Calculated properties

cesium iron chromium sulfide (Cs2FeCrS4) (space group Fddd)
functional: r²SCAN+rVV10
mean Bader charge on cesium atoms: 0.83 e
mean Bader charge on iron atoms: 1.04 e
mean Bader charge on chromium atoms: 1.29 e
mean Bader charge on sulfur atoms: -1.00 e

NbBS (space group P-3m1)
functional: r²SCAN+rVV10
mean Bader charge on niobium atoms: 1.59 e
mean Bader charge on boron atoms: -0.79 e
mean Bader charge on sulfur atoms: -0.81 e

Sr2RhPtZn6 (space group Fm-3m)
functional: r2SCAN meta-GGA
mean Bader charge on strontium atoms: 1.43 e
mean Bader charge on rhodium atoms: -1.17 e
mean Bader charge on platinum atoms: -1.50 e
mean Bader charge on zinc atoms: -0.03 e

scandium bismuth nitride (Sc2BiN) (space group P4/nmm)
functional: r2SCAN meta-GGA
mean Bader charge on scandium atoms: 1.71 e
mean Bader charge on bismuth atoms: -1.52 e
mean Bader charge on nitrogen atoms: -1.89 e

Rh-Pd-Al compound RhPd2Al4 (space group Cmmm)
functional: r2SCAN meta-GGA
mean Bader charge on rhodium atoms: -2.70 e
mean Bader charge on palladium atoms: -2.26 e
mean Bader charge on aluminum atoms: 1.80 e

sodium bismuth gold oxide (Na2Bi5AuO11) (space group P4/mbm)
functional: r2SCAN meta-GGA
mean Bader charge on sodium atoms: 0.89 e
mean Bader charge on bismuth atoms: 2.08 e
mean Bader charge on gold atoms: 1.00 e
mean Bader charge on oxygen atoms: -1.20 e

CmAsO4 (space group I41/a)
functional: r2SCAN meta-GGA
mean net Bader charge per curium atom: 2.26 e
mean Bader charge on arsenic atoms: 2.86 e
mean Bader charge on oxygen atoms: -1.28 e

Ag-In-Sn compound Ag4In3Sn2 (space group C2/m)
functional: r2SCAN meta-GGA
mean Bader charge on silver atoms: -0.30 e
mean Bader charge on indium atoms: 0.32 e
mean Bader charge on tin atoms: 0.11 e